Task: estimate the r2SCAN meta-GGA result for Sc₁₆RuAl₄₇ in I4/mmm.
Answer: total magnetic moment per formula unit 0.00 μ_B